In3AsP2 (Cc)
functional: r²SCAN+rVV10
hull distance: 2 meV per atom
E_coh: 3.37 eV/atom
density: 5.06 g/cc

(C6H6O2)(C10H2N4) (P-1)
functional: r²SCAN+rVV10
average Bader charge of C: 0.34 e
average Bader charge of H: 0.24 e
average Bader charge of O: -1.22 e
average Bader charge of N: -1.25 e